[DFT (r2SCAN)] MgPdP (space group P-62m): hull distance = 46 meV per atom, cohesive energy = 3.73 eV/atom, total DOS at the Fermi energy = 0.54 per eV per atom, Sommerfeld parameter γ from the bare DOS at EF = 3.81 mJ/(mol K²), theoretical density = 5.75 g/cc